Computed values

| crystal | space group | method | result |
|---|---|---|---|
| Fe$_2$PdO | Ima2 | r2SCAN meta-GGA | cell volume (Z = 4) 206.1 Å³ |
| Na2MgZnSb2 | P-4m2 | r2SCAN meta-GGA | unit cell volume 158.1 Å³; number of formula units Z 1 |
| Ca$_8$PdN$_4$ | F-43m | r2SCAN meta-GGA | conventional cell volume 1168 Å³; number of atoms in the cell 52 |
| Ti$_3$C | P-6m2 | GGA-PBEsol | conventional cell volume 222.2 Å³; number of formula units Z 4 |
| LuFeSi2 | Pnma | GGA-PBE | unit-cell volume 243.0 Å³; number of atoms in the cell 16 |
| Sn$_3$S$_5$Se | R3 | PBE+D3(BJ) | conventional cell volume (hexagonal axes, Z = 3) 622.5 Å³ |
| ordered Mg$_{0.5}$Cd$_{0.5}$S$_{0.75}$Te$_{0.25}$ | Cmmm | HSE06 hybrid DFT | volume of the unit cell (16 atoms) 338.8 Å³ |
| ZnGeSi2P4 | I-4, no. 82 | GGA-PBE | unit cell volume 321.9 Å³; number of formula units Z 2 |